1. monoclinic WMoNi2 [#6]: MACE-MPA-0 (machine-learned potential) volume of the unit cell 52.70 Å³, number of formula units Z 1
2. tetragonal Zr4GaC [#124]: PBEsol cell volume 206.3 Å³, number of atoms in the cell 12, volume per atom 17.20 Å³
3. rhombohedral TiZr2Al [#166]: r2SCAN volume of the conventional unit cell (hexagonal axes) 240.3 Å³, number of formula units Z 3
4. orthorhombic LuMnInSe3 [#63]: r2SCAN+rVV10 cell volume V 613.0 Å³, number of atoms in the cell 24, volume per atom 25.54 Å³
5. orthorhombic Pb3ZrTi2O9 [#25]: PBE conventional cell volume 215.4 Å³, number of atoms in the cell 15
6. CdTe: PBEsol volume of the unit cell (8 atoms) 273.8 Å³, volume per atom 34.22 Å³
7. MgSb4Te4 [P-3m1]: r2SCAN+rVV10 volume of the unit cell 279.6 Å³, number of atoms in the cell 9
8. triclinic IrI2Br2 [#2]: r2SCAN+rVV10 cell volume V (Z = 12) 1924 Å³
9. CaScAs [P4/nmm]: LAK volume of the conventional unit cell (6 atoms) 144.0 Å³
10. triclinic AgZnInS3 [#1]: r2SCAN unit-cell volume 136.6 Å³, number of formula units Z 1, volume per atom 22.77 Å³
11. rhombohedral MgTiO3 [#167]: HSE06 cell volume (hexagonal axes, Z = 6) 304.1 Å³
12. SrTiO3 [R3m]: PBEsol unit cell volume (hexagonal axes, Z = 3) 178.0 Å³